First-principles data

[CHGNet 0.3.0 (machine-learned potential)] thortveitite-type In2Si2O7: conventional cell volume (22 atoms) = 272.3 Å³
[optB86b-vdW] Ge2BiSbTe5 (space group R3m): conventional cell volume (hexagonal axes, Z = 3) = 843.0 Å³, volume per atom = 31.22 Å³